Crystal	Symmetry	Functional	Result
Ge2In4Sr3	C2/m	r²SCAN	shear modulus 25.5 GPa; Young's modulus 63.3 GPa; Poisson ratio 0.24; density 5.61 g/cm³; hydrostatic bulk modulus 38.6 GPa; universal anisotropy index 0.98
B5Ir3Ta2	Imm2	r²SCAN	resistivity times mean free path along worst axis 41.9 ×10⁻¹⁶ Ω m²